Calculated properties

Q: What does DFT-LDA give for Ca6SnPbNF in F-43m?
A: The unit-cell volume (40 atoms) is 880.3 Å³ and the volume per atom is 22.01 Å³.

Q: What does EAM (force field) give for Pd5PtAg2 in P2/m?
A: The unit-cell volume is 121.6 Å³ and the number of formula units Z is 1.

Q: What does r2SCAN meta-GGA give for MgCdO2 in R3m?
A: The unit-cell volume (hexagonal axes) is 168.2 Å³, the number of atoms in the cell is 12 and the volume per atom is 14.02 Å³.

Q: What does PET-OMAD-S (machine-learned potential) give for TiZr2Mg3N6 in C2/m, No. 12?
A: The unit-cell volume is 258.9 Å³ and the number of formula units Z is 2.

Q: What does vdW-DF-cx give for AgHf in Pmma, No. 51?
A: The unit-cell volume is 74.89 Å³ and the number of formula units Z is 2.

Q: What does r2SCAN meta-GGA give for PtW in P4/mmm, No. 123?
A: The unit-cell volume is 30.58 Å³ and the number of atoms in the cell is 2.

Q: What does Stillinger-Weber (force field) give for Zn2Cd4S3Te3 in P3m1, No. 156?
A: The unit-cell volume (Z = 1) is 328.5 Å³.

Task: estimate the r2SCAN meta-GGA result for Y4C2Cl5 in Immm.
Answer: unit-cell volume (Z = 2) 471.7 Å³ and volume per atom 21.44 Å³